First-principles data

r²SCAN+rVV10 gives Ca2Sr3P3 in P63/mcm an elastic constant (C11) of 109 GPa, an elastic constant (C12) of 38.0 GPa, an elastic constant (C13) of 17.4 GPa, an elastic constant (C33) of 67.6 GPa and an elastic constant (C44) of 18.7 GPa.
PBEsol gives MnCuAs in P4/nmm (remark: not the ground state) a net moment of 0.9 μB per atom.
r²SCAN+rVV10 gives Ag2Te2Se in P-1 an elastic constant (C24) of 3.0 GPa, an elastic constant (C25) of -4.3 GPa, an elastic constant (C26) of -4.0 GPa, an elastic constant (C34) of -1.3 GPa, an elastic constant (C35) of -0.5 GPa and an elastic constant (C36) of -9.5 GPa.
r2SCAN gives AgHfO(PO4) in C2/c a volume of 13 Å³ per atom.
HSE06 gives ZnTlRbSiTe4 in I222 an energy of formation of -0.5 eV per atom.
PBEsol predicts that GaAuMg2Sr in I4mm has a bulk modulus of 50 GPa.
r2SCAN gives PtSe in P42/mmc a bulk over shear modulus of 4.67, a longitudinal sound speed of 3.80 km/s, a transverse sound speed of 1.55 km/s, a mean sound speed of 1.76 km/s, a Debye temperature of 188 K and a minimum lattice thermal conductivity of 0.49 W/(m K).
r²SCAN+rVV10 predicts that P63/mmc Tm(0001) on I4/mmm MoSi2(110) has a work of separation of 3.62 J/m², a shortest distance across of 2.72 Å and a contact potential of -0.57 eV.
r²SCAN+rVV10 with HSE06 band edges predicts that a chromium substitutional on magnesium in BiMgBa2Sb in Cmc21 has a unpaired electrons (charge +1) of 3, a unpaired electrons (charge 0) of 4 and a unpaired electrons (charge -1) of 5.
r2SCAN gives Mg13Ga2 in P-1 a mean Bader basin volume (Mg) of 17.7 Å³ and a mean Bader basin volume (Ga) of 49.5 Å³.
r2SCAN predicts that Sr2Ag in C2/m has a mean Bader basin volume (Sr) of 34.6 Å³ and a mean Bader basin volume (Ag) of 50.6 Å³.
r²SCAN+U+rVV10 predicts that MnRb2I2Cl4 in I4/mmm has a mean Bader basin volume (Rb) of 29.5 Å³, a mean Bader basin volume (Mn) of 10.0 Å³, a mean Bader basin volume (I) of 42.4 Å³ and a mean Bader basin volume (Cl) of 30.7 Å³.
rVV10 predicts that Zr3S4Se2 in P3m1 has a lowest optical phonon at the zone centre (negative if imaginary) of 22.75 cm⁻¹.
HSE06 gives R-Nb2O5 in C2/m a calculated least direct gap of 4.44 eV and a calculated band gap with spin-orbit coupling of 3.73 eV. When Nb2O5 (amorphous) is measured, the band gap is 3.4 eV. When Nb2O5 (orthorhombic, Pbam) is measured, the band gap is 3.5 eV.
r2SCAN predicts that SrBi6O4(PO4)4 in P-1 has a distance to the next valence band of 0.01 eV.
PBEsol gives Be2CaP2 in P-3m1 (remark: without LO-TO splitting) a top optical phonon of 521 cm⁻¹.